Calculated properties

| compound | space group | functional | result |
|---|---|---|---|
| 9R-BaMnO3 | R-3m | r2SCAN+U | mean coefficient of linear thermal expansion at 100 K 6.0 10⁻⁶/K; mean coefficient of linear thermal expansion at 200 K 9.4 10⁻⁶/K; mean coefficient of linear thermal expansion at 300 K 11.0 10⁻⁶/K; mean coefficient of linear thermal expansion at 400 K 11.8 10⁻⁶/K; mean coefficient of linear thermal expansion at 500 K 12.2 10⁻⁶/K; mean coefficient of linear thermal expansion at 700 K 12.6 10⁻⁶/K |
| palladium triphosphide (PdP<sub>3</sub>) | #204 | r2SCAN | mean coefficient of linear thermal expansion at 1000 K 10.0 10⁻⁶/K; mean coefficient of linear thermal expansion at 1300 K 10.2 10⁻⁶/K |
| ordered LiTa<sub>0.125</sub>Nb<sub>0.875</sub>O<sub>3</sub> | #146 | r2SCAN | mean coefficient of linear thermal expansion at 200 K 9.4 10⁻⁶/K; mean coefficient of linear thermal expansion at 300 K 11.9 10⁻⁶/K; mean coefficient of linear thermal expansion at 400 K 13.1 10⁻⁶/K; mean coefficient of linear thermal expansion at 500 K 13.7 10⁻⁶/K; mean coefficient of linear thermal expansion at 700 K 14.3 10⁻⁶/K; mean coefficient of linear thermal expansion at 1000 K 14.6 10⁻⁶/K |
| LaCrGe3 | P63/mmc | r2SCAN | mean coefficient of linear thermal expansion at 1000 K 16.2 10⁻⁶/K |